DFT results

TbNbO4 (C2/c) by r2SCAN (remark: 4f moments left out) => net moment 0.00 μB per formula unit
SrTe<sub>3</sub>O<sub>8</sub> (C2/c, no. 15) by HSE06 => total magnetic moment 0.00 μB/formula unit
Ag8Se (Cmmm) by r2SCAN => net magnetic moment 0.00 μB/formula unit
holmium scandium oxide (Cm, no. 8) by r2SCAN (remark: 4f moments left out) => net magnetic moment 0.00 μB per formula unit